Simulation summary

cubic ZnIn2S4 (space group Fd-3m) by r2SCAN → highest mode slope 7.0 cm-1/GPa, highest mode Gruneisen parameter 1.54, least Gruneisen parameter of modes from 50 cm-1 -0.6, bulk modulus 79 GPa
Ti3Ni2Ga (space group Fd-3m) by r2SCAN → density 6.45 g/cm³, energy above competing phases 29 meV/atom, cohesive energy 4.80 eV/atom, states at Fermi level 0.73 per eV per atom
Sr2Pt3ZnSb4 (space group P-4m2) by r2SCAN → volume 23.6 Å³/atom
CdH12TeO9 (space group R3), on the lattice of MgH12TeO9 by HSE06 → calculated smallest direct gap 5.950 eV
CsNa2BiBr6 (space group R3) by r2SCAN+rVV10 shifted to the HSE06 gap → onset of direct absorption at 1 per μm 4.47 eV, calculated onset above band gap 0.08 eV, onset of direct absorption at 10 per μm 4.49 eV, direct absorption at 589 nm 0.00 per μm, efficiency of an ideal solar cell 0.5 μm thick by direct absorption 0.0 %
TiTaPdAu (space group P4mm) by r2SCAN → mean Bader charge (Ti) 1.32 e, mean Bader charge (Ta) 0.50 e, mean Bader charge (Pd) -0.79 e, mean Bader charge (Au) -1.03 e
Ag8Li (space group P-3m1), -2.25% uniaxial strain along [0001] by LAK → calculated band gap 0.00 eV
tetragonal PbClF(001) with a cubic Pt(100) overlayer, coincidence cell 2 by r2SCAN+rVV10 (remark: this method failed a lab check: work of separation) → work of separation 0.792 J/m²
Fe2GeI8 (space group C2/m) by r2SCAN+U+rVV10 → electrons per atom (filled shells, Fe 3d) 6.1, band centre from the valence band top (filled shells, Fe 3d) -5.66 eV, electrons per atom (filled shells, Ge 4s) 2.0, band centre from the valence band top (filled shells, Ge 4s) -6.48 eV, electrons per atom (filled shells, Ge 4p) 1.9, electrons per atom (filled shells, I 5p) 5.3
Ag2BeGeS4 (space group I-4) by r2SCAN → static dielectric constant 9.1
Sc6TaVO2 (space group Fm-3m) by WC → density of states within about 0.2 eV of the Fermi level 1.031 states/eV per atom, spin polarisation near the Fermi level -38.31 %, largest spin moment on one atom 2.285 μB
Cs2CaO2 (space group P-3m1) by PET-OMat-S+D3(BJ) (machine-learned potential) → lowest optical phonon at the zone centre (negative if imaginary) 59.89 cm⁻¹
Y3BiS6 (space group R-3) by r2SCAN+rVV10 → energy above hull 66 meV/atom, cohesive energy 5.27 eV/atom, density 4.25 g/cm³, formation energy with spin-orbit coupling -1.831 eV/atom
AgPtBr2F4 (space group C2/m) by r2SCAN → width of hyperbolic range 1.14 eV, mean interband ε2 from 800 to 2500 nm 1.9
Pd2In3 (space group P-3m1) by HSE06 → volume 20.1 Å³/atom
Hf2TiCrN4 (space group Imma), Imma order with 46% unlike pairs by PBEsol → net magnetic moment 0.13 μB/atom
InS (space group Pnnm), +1% uniaxial strain along [001] by PBEsol (remark: doubtful: it relaxed to a cell whose proportions differ from the given one's by over 8%) → mean electron effective mass 0.24 m_e; vs lab value: unstrained InS (orthorhombic, Pnnm): electron mass = 0.4 m_e
ordered In0.8Ga0.2As (space group R3m) by PBEsol+D3(BJ) (remark: doubtful: it includes the strain energy of another functional's geometry) → formation energy -0.13 eV/atom
BaIrGeO6 (space group P312) by MACE-MPA-0 (machine-learned potential) (remark: not the ground state) → formation energy -1.71 eV/atom
In6P2AsSb3 (space group Pmm2), Pb dopant on an In site (site 6 of 6), 1 in 12 by HSE06 → substitution energy 1.28 eV
Nb11Fe (space group Immm) by PBEsol → density of states within about 0.4 eV of the Fermi level 1.129 states/eV per atom, shear modulus (Hill average) 36.13 GPa, Young's modulus (Hill average) 101.9 GPa, Poisson's ratio (Hill average) 0.410, longitudinal speed of sound in a polycrystal 5.175 km/s, transverse speed of sound in a polycrystal 2.020 km/s
K2NiMo2O8 (space group Cmce) by r2SCAN+U → mean spins with what they induce (Ni) 2 μB
SrCa2LaCo (space group P4/mmm) by r2SCAN → density 3.31 g/cm³
alpha-zinc thioaluminate, interstitial S by r2SCAN with HSE06 band edges → zero phonon line (electron capture at charge +1) 2.44 eV, relaxation energy (electron capture at charge +1) 0.59 eV, mean phonon energy (electron capture at charge +1) 33 meV, lower bound on the Huang Rhys factor (electron capture at charge +1) 18.0, classical barrier to nonradiative capture (electron capture at charge +1) 1.44 eV, emission peak if radiative (electron capture at charge +1) 1.85 eV